Simulation summary

Crystal & Space group & Functional & Result \\
\hline
TiVS3 & P21/m & DFT (r2SCAN) & unit cell volume 166.0 Å³; number of atoms in the cell 10; volume per atom 16.60 Å³ \\
Na2CdBr4 & Cmmm & DFT (PBEsol) & conventional cell volume 405.4 Å³; number of formula units Z 2 \\
CaScSb & I4/mmm & DFT (PBEsol) & unit-cell volume (Z = 4) 320.3 Å³ \\
Ta2Nb2Pb2C3 & P-3m1 & DFT (r2SCAN) & unit cell volume 147.6 Å³; number of formula units Z 1 \\
Pt8Zr & I4/mmm & GFN1-xTB (tight binding) & conventional cell volume 323.7 Å³; number of formula units Z 2 \\
Fe2C & I4/mcm & r2SCAN+rVV10 & cell volume V 105.7 Å³; number of atoms in the cell 12 \\
Ca4Al5 & P63/mmc & DFT (r2SCAN) & cell volume 454.0 Å³; number of formula units Z 2 \\
WNbMoAl & P4mm & MACE-MPA-0 (machine-learned potential) & unit-cell volume (Z = 1) 64.62 Å³ \\